Simulation summary

Formula; Space group; Case; Theory; Remark; Result; experiment
Pt6Pd2NiCa3; R-3m, no. 166; -; r2SCAN; -; calculated E_g (with SOC) 0.00 eV; -
Al2Ge2TeSe; P2/m, no. 10; on the lattice of Al2Si2TeSe; r2SCAN+rVV10; -; "mean nearest-neighbour (NN) spacing 2.463 angstrom; mean bond length between the Ge site and its 4 nearest neighbours 2.422 angstrom"; -
SbSiTe3; R-3, no. 148; oxygen substituting for tellurium (OTe), in the growth that favours it most; r2SCAN+rVV10 with HSE06 band edges; -; "formation energy at the VBM for charge state 0 2.38 eV; formation energy at the VBM for charge state -1 3.06 eV; formation energy at the VBM for charge state -2 4.03 eV"; -
PbNaN; P-1, no. 2; -; r2SCAN; -; magnetic moment 0.00 μB/atom; -
BaTa2O6; C2/m; -; LDA; doubtful: it includes the strain energy of another functional's geometry; formation energy -3.27 eV atom⁻¹; -
Zn9LaSr2; R-3m, no. 166; -; r2SCAN; -; ρλ figure of merit along the worst transport axis 19.0 ×10⁻¹⁶ Ω m²; -
rock-salt RbCl; -; -; r2SCAN+rVV10; -; constant-volume specific heat capacity at 298 K 0.404 J/g·K; -
Zn2Hf3Sc2; R3m, no. 160; -; r2SCAN; -; "number of electrons in occupied 3d states per Sc atom 1.9; occupied Sc 3d band centre relative to E_F -1.54 eV; number of electrons in occupied 5d states per Hf atom 3.3; occupied Hf 5d band centre relative to E_F -1.76 eV; number of electrons in occupied 3d states per Zn atom 9.9; occupied Zn 3d band centre relative to E_F -7.32 eV"; -
ZrNi2P2; I4/mmm; -; r2SCAN; -; "450 nm reflectance 48 %; 550 nm reflectance 51 %; 633 nm reflectance 53 %; 650 nm reflectance 54 %"; -
Sc7Hf; Fm-3m; -; r2SCAN; -; "Drude plasma energy ħΩ_p 2.75 eV; Fermi-surface rms average of v_F 2.20 ×10⁵ m/s; ρλ 15.4 ×10⁻¹⁶ Ω m²; transport spin polarization P_t -49 %"; -
MoW2Nb3; P4mm, no. 99; (110) surface, 9.0 Å film; HSE12+SOC; -; workfunction 4.63 eV; -
Na2NiC2O6; R-3, no. 148; -; r2SCAN+U shifted to the HSE06 gap; -; "static refractive index n(0) 1.65; ion-clamped dielectric constant 2.72; optical constant n at 589 nm 1.67; double refraction at long wavelengths 0.187; Δn(589 nm) 0.199; Abbe coefficient 52"; -
PtFeZr2Sb2; I-42d, no. 122; hole carriers; HSE06+SOC; -; "peak relaxation-time-normalized power factor at 300 K 21 ×10¹⁰ W/(m K² s); peak relaxation-time-normalized power factor at 600 K 53 ×10¹⁰ W/(m K² s); peak relaxation-time-normalized power factor at 900 K 73 ×10¹⁰ W/(m K² s)"; -
crystalline Ta3HfN4/a-Al2O3, interfacial oxygen 4.5 nm⁻²; -; -; r2SCAN; "a learned potential made the glass; this method failed its lab check"; effective work function 4.841 eV; -
Ir; R-3m, no. 166; (10-11) surface, 11.7 Å film; HSE06; -; calculated bandgap 0.00 eV; bulk Ir (fcc, Fm-3m): band gap = 0 eV (a metal, no gap)
SnHgCu2SeS3; Cm, no. 8; -; HSE06+SOC; -; "smallest principal electron effective mass 0.099 m_0; m_e* (heaviest direction) 0.12 m_0; m_e* (DOS) 0.10 m_0; effective DOS N_c (T = 300 K) 8.4e+17 cm^-3; hole effective mass m_p* 0.83 m_0; minimum hole effective mass over all directions 0.71 m_0"; -
TiZrTe4; P2/m, no. 10; +2% uniaxial strain along [001]; r2SCAN+D3(BJ); -; cell volume per atom 29.1 Å³/atom; -
RhWNb14; Cmmm, no. 65; -; r2SCAN; -; "average volume of niobium atoms by Bader partitioning 17.1 Å3; average volume of tungsten atoms by Bader partitioning 20.5 Å3; average volume of rhodium atoms by Bader partitioning 20.4 Å3"; -
AlNi15Ti4; P4/mmm, no. 123; -; r2SCAN; -; "orbital-resolved DOS at E_F for Ti 3d (eV⁻¹ per Ti atom) 0.085; orbital-resolved DOS at E_F for Ni 3d (eV⁻¹ per Ni atom) 0.28; orbital-resolved DOS at E_F for Al 3p (eV⁻¹ per Al atom) 0.069"; -
ScNi3Al9; R32; -; r2SCAN; -; formation energy -0.54 eV atom⁻¹; -
CrMnSb2O8; Cmmm, no. 65; -; r2SCAN+U; -; "m_e* (DOS) 5.4 m_0; effective DOS N_c (T = 300 K) 3.2e+20 cm^-3; separation between the lowest conduction band and the next one of the same spin 1.15 eV; hole effective mass m_p* 3.3 m_0; m_dh* 4.5 m_0; effective DOS N_v (T = 300 K) 2.4e+20 cm^-3"; -
CdMgS2; P3m1, no. 156; conduction electrons; HSE06+SOC; -; "Seebeck coefficient at 300 K and a carrier concentration of 1e+18 cm⁻³ -302 μV K⁻¹; Seebeck coefficient at 300 K and a carrier concentration of 1e+19 cm⁻³ -127 μV K⁻¹; Seebeck coefficient at 300 K and a carrier concentration of 1e+20 cm⁻³ -33 μV K⁻¹"; -
V7Ta3Si6; P-62m, no. 189; -; r2SCAN; -; Young's modulus 282 GPa; -
ZnS0.511Te0.489; F-43m, no. 216; random solid solution; HSE06; -; calculated bandgap 2.25 eV; -
Al3CuY2; Cm, no. 8; -; r2SCAN; -; "ρλ figure of merit along the worst transport axis 23.9 ×10⁻¹⁶ Ω m²; transport spin polarization P_t 25 %"; -
Ti2Sc2N3; C2/m, no. 12; -; r2SCAN+DMFT at 600 K; with mostly assumed scattering; "paramagnetic DMFT electronic thermal conductivity at 600 K 17.5 W/m-K; thermoelectric power factor S²σ of the paramagnetic phase at 600 K from DMFT 0.0 μW/(cm K²)"; -
wurtzite AlN; P6_3mc, no. 186; carbon–zinc defect pair (CN–ZnAl); HSE06; "C_N–Zn_Al(+4) can rearrange into a lower defect; C_N–Zn_Al(+4) may not be converged; shallow levels aren't counted"; maximum stable charge 4 e; -
In5La4Ge2; P2/m, no. 10; -; r2SCAN; -; "volume-specific absorption cross-section σ_abs/V of a small sphere in H₂O (400–700 nm) 17 μm²/μm³; volume-specific absorption cross-section σ_abs/V of a small sphere in H₂O (700–1350 nm) 5.5 μm²/μm³"; -
Zn5MgSe6; R3, no. 146; -; HSE06; -; calculated bandgap 2.61 eV; -
TeS7Cl2; Pnma, no. 62; -; r2SCAN+rVV10 shifted to the HSE06 gap; -; "static refractive index n(0) 2.36; ion-clamped dielectric constant 5.59; optical constant n at 589 nm 2.54; double refraction at long wavelengths 0.384; Δn(589 nm) 0.483; Abbe coefficient 8.8"; -
Cd6MgTe7; R3m; -; PET-OMat-S (machine-learned potential); -; "lowest optical phonon frequency at Γ (imaginary shown as negative) 15.79 cm^-1; lattice thermal conductivity (κ_xx + κ_yy + κ_zz)/3 at 300 K 4.214 W/m-K; in-plane (⊥ c) lattice thermal conductivity at 300 K 4.306 W/m-K; c-axis lattice thermal conductivity at 300 K 4.030 W/m-K; Tr(κ_L)/3 at 300 K with zero isotopic mass variance 4.275 W/m-K"; -
TiWSi2; Imm2, no. 44; -; SevenNet-l3i5 (machine-learned potential); -; lowest optical phonon frequency at Γ (imaginary shown as negative) 113.9 cm^-1; -